Calculated properties

Compound, Space group, Theory, Remark, Result
Sc(CN2)Cl, "Cmmm, No. 65", r2SCAN, -, total magnetization per formula unit 0.00 Bohr magnetons
NaSiO(OH)3, "P63, No. 173", r2SCAN+rVV10, -, total magnetic moment 0.00 μB per formula unit
MoCoPd2, "P4/mmm, No. 123", r2SCAN, another spin order may be lower, magnetic moment 2.32 μB per formula unit
CrCo2Al, "I4/mmm, No. 139", r2SCAN, another spin order may be lower, magnetic moment 3.00 μB per formula unit
RuCoPtNi, "Pmmm, No. 47", PBE, doubtful; another spin order may be lower, net moment per formula unit 3.49 μB
BiSbSe3, P21/c, r2SCAN+D4, -, total magnetic moment per formula unit 0.00 μB
Hg2AsCl, "Pmma, No. 51", r2SCAN+rVV10, -, total magnetic moment per formula unit 0.00 μB
NaCuFe2Te3S, "Cm, No. 8", r2SCAN, -, net moment per formula unit 0.00 μB